Computed values

According to r2SCAN meta-GGA, Fe4AuGeC2 (P-6m2) has a unit-cell volume of 88.39 Å³ and a number of formula units Z of 1.
According to r2SCAN meta-GGA, NaInMo2O8 (No. 2) has a unit-cell volume of 754.6 Å³, a number of atoms in the cell of 48 and a volume per atom of 15.72 Å³.
At the HSE06 hybrid DFT level, TiMo3 (No. 225) shows a unit-cell volume (16 atoms) of 244.8 Å³.
At the SevenNet-0 (machine-learned potential) level, AgAuSe (No. 63) shows a unit-cell volume of 284.8 Å³ and a number of formula units Z of 4.
At the PET-OMAD-S (machine-learned potential) level, silver antimony sulfide (No. 62) shows a unit-cell volume (16 atoms) of 364.8 Å³.
According to r²SCAN+rVV10, NaTlIn2Br4 (P2/m) has a unit-cell volume (8 atoms) of 265.9 Å³.
At the DFT-LDA level, Sr2TiSnO6 (P4/mmm) shows a unit-cell volume (10 atoms) of 122.6 Å³ and a volume per atom of 12.26 Å³.
According to DFT-LDA, tetragonal SrHfO3 (I4/mcm) has a unit-cell volume (Z = 4) of 263.1 Å³ and a volume per atom of 13.15 Å³.
According to DFT (PBEsol), K3Rb2AuO2Te (No. 115) has a unit-cell volume of 277.2 Å³ and a number of formula units Z of 1.
At the rigid-ion Morse (force field) level, lithium aluminum oxide (No. 92) shows a unit-cell volume (16 atoms) of 160.3 Å³.
At the r2SCAN meta-GGA level, Na2PdPtIn4 (No. 38) shows a unit-cell volume (Z = 2) of 351.7 Å³ and a volume per atom of 21.98 Å³.
At the r2SCAN meta-GGA level, Mn2AlGe (I4/mmm) shows a unit-cell volume of 110.6 Å³ and a number of formula units Z of 2.